orthorhombic Sb (Cmce, no. 64), 121Sb Mössbauer spectrum by r2SCAN+rVV10 => δ(Sb) relative to InSb -2.52 mm/s, antimony nuclear quadrupole coupling e²Qq 5.89 mm/s, principal component of the electric field gradient at the antimony site -13.4 ×10²¹ V/m², electric field gradient asymmetry η at the antimony nucleus 0.00
tetragonal zirconium platinum antimonide (ZrPt5Sb) (P4/mmm, no. 123), 121Sb Mössbauer spectrum by DFT (r2SCAN) => δ(Sb) relative to InSb 1.85 mm/s, antimony nuclear quadrupole coupling e²Qq 0.39 mm/s, principal component of the electric field gradient at the antimony site -0.89 ×10²¹ V/m², electric field gradient asymmetry η at the antimony nucleus 0.00
tetragonal titanium manganese antimonide (Ti4MnSb2) (I4/mcm, no. 140), 121Sb Mössbauer spectrum by DFT (r2SCAN) => δ(Sb) relative to InSb 1.12 mm/s, antimony nuclear quadrupole coupling e²Qq -4.01 mm/s, principal component of the electric field gradient at the antimony site 9.15 ×10²¹ V/m², electric field gradient asymmetry η at the antimony nucleus 0.10
monoclinic RbTi2SbO6 (C2/c, no. 15), 121Sb Mössbauer spectrum by DFT (r2SCAN) => δ(Sb) relative to InSb -3.73 mm/s, antimony nuclear quadrupole coupling e²Qq 14.73 mm/s, principal component of the electric field gradient at the antimony site -33.6 ×10²¹ V/m², electric field gradient asymmetry η at the antimony nucleus 0.16